First-principles data

According to r2SCAN+rVV10, vacancy-ordered double perovskite Rb<sub>2</sub>ZrCl<sub>6</sub> has an isochoric specific heat at 298 K of 0.448 J/(g K). At the r2SCAN level, Pt substituting for Ti at the C54-TiSi<sub>2</sub>(111)/Si(001) interface (1.12×10¹⁴ cm⁻²) (remark: another sort of site lies lower; an idealized interface; this method failed its lab check) shows a segregation energy (from the interior of C54-TiSi2) of -1.63 eV and a shift of the electron barrier (doped less clean) of 0.15 eV. According to a dielectric-dependent hybrid + spin-orbit coupling, the Ba<sub>0.5</sub>Sr<sub>0.5</sub>ZrO<sub>3</sub>–Ba<sub>0.5</sub>Sr<sub>0.5</sub>HfO<sub>3</sub> heterointerface on BaSnO<sub>3</sub>(001) has a hole barrier from the first layer into the second of 0.027 eV, a calculated first layer's gap of 5.492 eV and a calculated second layer's gap of 6.001 eV. At the r2SCAN level, Pt5AgZn6 [Cmmm] shows a volume of 14.3 Å³ per atom. According to r2SCAN+rVV10, Li10PbHg5Sn4Te20 [I222] has a bulk modulus of 29 GPa. According to r2SCAN, rhombohedral Ca<sub>3</sub>RhO<sub>6</sub> [R-3] (remark: without LO-TO splitting) has a highest zone-center phonon frequency of 681 cm⁻¹. At the r2SCAN+U level, tetragonal NiPtTaO<sub>6</sub> [P4<sub>2</sub>nm] shows a states at Fermi level with spin-orbit coupling of 0.39 per eV per atom. At the r2SCAN+U+rVV10 level, monoclinic FeZrF<sub>7</sub> [P2<sub>1</sub>] shows a density of 4.15 g/cm³ and an energy above competing phases of 21 meV/atom. At the r2SCAN + spin-orbit coupling level, LaMnC [P4/nmm] shows an orbital moments (spins along c, La) of -0.005 μB and an orbital moments (spins along a, La) of -0.002 μB. According to r2SCAN+D3(BJ)-ATM, tetragonal MgCdSn<sub>2</sub>P<sub>4</sub> [I-4] has a volume of 25.0 Å³ per atom. According to HSE06, monoclinic Rb<sub>3</sub>CdFe<sub>2</sub>F<sub>9</sub> [C2] has a sizes of the largest moments within atomic spheres (Fe) of 3.45 μB. At the r2SCAN+rVV10 level, amorphous In71Ga16Zn13 oxide (remark: a learned potential made the glass; this method failed its lab check; its conductivities tend to be low) shows a Allen-Feldman thermal conductivity (100 K) of 0.461 W/(m K), a Allen-Feldman thermal conductivity (150 K) of 0.605 W/(m K), a Allen-Feldman thermal conductivity (200 K) of 0.704 W/(m K), a Allen-Feldman thermal conductivity (250 K) of 0.770 W/(m K), a Allen-Feldman thermal conductivity (400 K) of 0.869 W/(m K) and a Allen-Feldman thermal conductivity (500 K) of 0.898 W/(m K). According to r2SCAN+rVV10, a marcasite-type NiSb<sub>2</sub> (010)/antiperovskite Na<sub>3</sub>OCl (100) junction, fit 4 (remark: this method failed a lab check: work of separation) has a work of separation of 0.772 J/m². According to r2SCAN, tetragonal Cu<sub>4</sub>MnS<sub>4</sub> [I-42m] has a free path beyond which half of the heat is carried at 300 K by the Boltzmann equation in r2SCAN of 198.0 nm and a share of the heat-carrying phonons' scattering that is by four-phonon collisions in r2SCAN at 300 K of 16.2 %. At the r2SCAN level, monoclinic Ti<sub>3</sub>ZnC [C2/m] shows a nearest neighbours (Ti–C) of 2.06 Å and a nearest neighbours (Zn–Zn) of 2.51 Å. According to PET-OMat-S (machine-learned potential), V<sub>P</sub><sup>0</sup> (site 3 of 3) in orthorhombic In<sub>6</sub>P<sub>5</sub>As [Pmm2] (24 atoms per supercell, pure elements as reference) has a formation energy of 2.10 eV. According to r2SCAN+rVV10, monoclinic Zn<sub>2</sub>TeSe [Cm] has an electron density of states mass of 0.12 m_e, an effective density of conduction states at 300 K of 1.1e+18 per cm³, a distance to the next conduction band of 0.65 eV, a hole mass of 0.40 m_e, a hole density of states mass of 0.78 m_e and an effective density of valence states at 300 K of 1.7e+19 per cm³. At the r2SCAN+rVV10 level, amorphous Zn<sub>0.74</sub>Hf<sub>0.15</sub>Sn<sub>0.11</sub>O<sub>1.26</sub> (remark: a learned potential made the glass) shows a density of 6.598 g/cm³, a Young's modulus of 109.777 GPa, a mean coordination of the cations of 4.731, a mean bond length of 2.021 Å and a formation energy of -2.009 eV/atom. According to r2SCAN+U, TlCeSn2Br8 [P2/m] has a volume of 37.7 Å³ per atom. According to r2SCAN, MgAu4 [Imma] has a mean Bader basin volume (Mg) of 5.7 Å³ and a mean Bader basin volume (Au) of 20.7 Å³. At the LDA level, O3-NaCoO2 [R-3m] (-2% biaxial strain in the (0001) plane) shows a calculated smallest direct gap of 0.944 eV. According to r2SCAN, TaCoIrZn [F-43m] has a calculated band gap with spin-orbit coupling of 0.00 eV. According to r2SCAN, the (0001) hexagonal Hf<sub>2</sub>AuC surface [P6<sub>3</sub>/mmc] has a surface energy of 1.66 J/m². At the r2SCAN level, the (100) surface of Th6Mn23 [Fm-3m] shows a surface energy of 1.51 J/m².